First-principles data

When triclinic Rb3Bi2Br9 [P1] is calculated with r2SCAN+rVV10, the unit-cell volume (Z = 1) is 504.7 Å³.